Within r2SCAN+rVV10, orthorhombic LaGeSb (Cmcm) is found to have a wavelength of the reflectance dip of 480 nm and a reflectance at the dip of 42 %.

monoclinic NaLiIn₂I₄ (P2/m) was studied in r2SCAN+rVV10, where its enthalpy of formation equals -0.92 eV/atom.

rhombohedral Sr₂La₂NiW₂O₁₂ (R3̄m) was studied in r2SCAN (remark: doubtful), where its reciprocal of the direction-averaged inverse hole effective mass equals 4.873 m₀.

Y6Sb3TeSe2 (C2/m) was studied in r2SCAN+rVV10, where its principal component of the electric field gradient at the tellurium site equals -4.45 ×10²¹ V/m², its Te-site field-gradient asymmetry parameter equals 0.95, its principal component of the electric field gradient at the selenium site equals -2.61 ×10²¹ V/m² and its Se-site field-gradient asymmetry parameter equals 0.52.

Within r2SCAN with spin–orbit coupling, Ho2Mo2C3 (C2/m) (remark: The undoped crystal's own electrons and holes change the coefficient by 10 μV/K or more up to 10²¹ per cm³ at 300 K, up to 10²¹ at 600 K and up to 10²¹ at 900 K, and the second set's often at heavier doping and lower temperature too. Those values, of which some even have their sign reversed, hang on the overlap, and on giving electrons and holes the same relaxation time. r2SCAN can close a real gap) is found to have a σ/τ at zero doping and T = 300 K of 170 ×10¹⁸ per Ω m s, a σ/τ at zero doping and T = 600 K of 170 ×10¹⁸ per Ω m s and a σ/τ at zero doping and T = 900 K of 180 ×10¹⁸ per Ω m s.

orthorhombic Lu₆Fe₄Pd₅(100) surface (Cmmm) was studied in r2SCAN, where its work function φ equals 3.84 eV.

orthorhombic Sc₈Fe₂Zn (Imm2) was studied in r2SCAN, where its principal component of the electric field gradient at the iron site equals -6.52 ×10²¹ V/m², its Fe-site field-gradient asymmetry parameter equals 0.32, its principal component of the electric field gradient at the zinc site equals -3.61 ×10²¹ V/m², its Zn-site field-gradient asymmetry parameter equals 0.04, its Zn quadrupolar coupling constant CQ (absolute value) equals 10.7 MHz and its highest NQR transition frequency for Zn equals 3.19 MHz.

Within r2SCAN, rhombohedral MgHfO₃(101̄4) surface (R3̄) is found to have an E_surf of 1.20 J m-2.

Within r2SCAN+rVV10, orthorhombic Pa₂Sn₂Se₇ (Imm2) is found to have a distance to the convex hull of 23 meV per atom, a cohesive energy of 4.70 eV/atom, a density of 7.52 g cm⁻³ and a spin-orbit-corrected formation energy per atom of -1.110 eV/atom.

HfNb2Cr8Al (R3m) was studied in r2SCAN, where its ρ × λ (worst axis) equals 17.0 ×10⁻¹⁶ Ω m².

triclinic AlAsS₃Se (P1) was studied in r2SCAN+D3(BJ), where its mean high-frequency relative permittivity equals 5.368 and its mean long-wavelength refractive index equals 2.317.

Within r2SCAN+rVV10, trigonal ZnS₂O₆F₂ (P3̄) is found to have an effective mass of holes in the a–b plane of 2.5 m₀.

Within PBEsol, cubic Mn₂IrIn (F4̄3m) is found to have a net spin moment of 0.22 μB/atom.

rhombohedral Ta₂VCo₃ (R3̄m) was studied in LDA (remark: doubtful: it includes the strain energy of another functional's geometry), where its enthalpy of formation equals -0.33 eV/atom.

MgO2 (Pa-3) (-1% biaxial strain in the (001) plane) was studied in r2SCAN, where its cell volume per atom equals 9.3 Å3/atom.

Within r2SCAN+U, tetragonal Ag₃Ni₂F₇ (I4/mmm) is found to have a maximum spin moment within an atomic sphere of 1.72 Bohr magnetons.

Within HSE06 with spin–orbit coupling, mobile electrons in monoclinic Bi₄V₂O₁₁ (Cm) is found to have an absolute Seebeck coefficient S(T = 300 K) at doping level N = 1e+18 cm⁻³ of -489 uV/K, an absolute Seebeck coefficient S(T = 300 K) at doping level N = 1e+19 cm⁻³ of -295 uV/K, an absolute Seebeck coefficient S(T = 300 K) at doping level N = 1e+20 cm⁻³ of -128 uV/K and an absolute Seebeck coefficient S(T = 300 K) at doping level N = 1e+21 cm⁻³ of -31 uV/K.

Within r2SCAN, tetragonal Hf₅Mn₄Ir (P4/mmm) is found to have a DOS at EF of 0.71 per eV per atom.

Ni7PtSi8 (P-1) was studied in r2SCAN, where its Si a-axis RMS displacement at 298 K equals 0.070 Å, its rms displacement of Si along the b axis at 298 K equals 0.071 Å and its root-mean-square displacement of silicon along the c axis at 298 K equals 0.070 Å.

Within r2SCAN+rVV10, monoclinic K₃Nd₂YSe₆ (C2/m) is found to have a conduction-band density-of-states effective mass of 1.4 m₀, an effective density of states in the conduction band at 300 K of 4e+19 cm⁻³, an energy separation to the next conduction band of 0.35 eV, an effective mass (holes) of 0.74 m₀, a hole DOS effective mass of 1.4 m₀ and an effective DOS Nv (T = 300 K) of 4.1e+19 cm⁻³.

monoclinic Hf₂PtS₂Se₄ (Cm) (-2% uniaxial strain parallel to [001]) was studied in r2SCAN+D3(BJ), where its d_max from Se to its first coordination shell equals 2.713 Å and its avg. transverse strain εT equals 0.762 %.

Within r2SCAN, tetragonal EuOF (P4/nmm) is found to have a m(Eu) of 5.96 Bohr magnetons and a m(O) of -0.13 Bohr magnetons.

Within r2SCAN, hexagonal PrRh₃B₂ (P6/mmm) is found to have an absorptive part of the interband relative permittivity at 3 eV of 13 and an absorptive part of the interband relative permittivity at 5 eV of 7.9.

Pb3Ge5 (Amm2) (+0.75% biaxial strain in the (010) plane) was studied in PET-OMat-S (machine-learned potential) (remark: doubtful: it relaxed to a cell whose proportions differ from the given one's by over 8%), where its cell volume per atom equals 31.0 Å3/atom.

trigonal NaBa₃Ta₂O₉ (P3̄m1) ([11̄00], [112̄0] shear strain component = +3.6%) was studied in r2SCAN, where its density of states within about 0.4 eV of the Fermi energy equals 0.639 states/eV per atom, its strain-induced change in total energy equals 3.675 meV per atom and its shear stress τ equals 2.248 GPa.

A neutral O vacancy defect in triclinic Gd₃Y₅O₁₂ (P1) (Wyckoff position 1a at (0.01, 0.75, 0.96), O-rich limit) was studied in r2SCAN, where its unrelaxed defect formation energy equals 7.01 eV and its net magnetic moment change Δμ equals 0.0 Bohr magnetons.

Within r2SCAN, orthorhombic CuZnIn₂ (Amm2) is found to have an absorptive part of the interband relative permittivity at 0.5 eV of 63, an absorptive part of the interband relative permittivity at 0.75 eV of 75, an absorptive part of the interband relative permittivity at 1 eV of 36, an absorptive part of the interband relative permittivity at 1.25 eV of 32, an absorptive part of the interband relative permittivity at 1.5 eV of 35 and an absorptive part of the interband relative permittivity at 2 eV of 24.

Within r2SCAN+rVV10 with HSE06 band edges, the cubic SiGe(110)/hexagonal WS₂(0001) heterointerface is found to have an Ev(film) - Ev(substrate) of 0.29 eV and an Ec(film) - Ec(substrate) of -0.21 eV.

Within r2SCAN, tetragonal Ti₂Ni₉Sn (P4/mmm) is found to have a volume-normalised absorption cross-section of a small spherical particle in water over 400–700 nm of 10 μm²/μm³ and a volume-normalised absorption cross-section of a small spherical particle in water over 700–1350 nm of 2.2 μm²/μm³.

orthorhombic Hf₂Zr₃In (Pmc2₁) was studied in r2SCAN, where its enthalpy of formation equals -0.11 eV/atom.

orthorhombic Hf₃NiSb₇(100) surface (Pnma) (top layer Sb, then Sb and Ni) was studied in r2SCAN, where its displacement of surface antimony atoms away from the middle of the slab equals 0.01 Å.

orthorhombic La₃BiO₇(110) surface (Cmcm) (top layer half a plane of La₂Bi₂, then 3 O, from the bulk band edges) was studied in r2SCAN, where its VBM depth below vacuum equals 4.55 eV.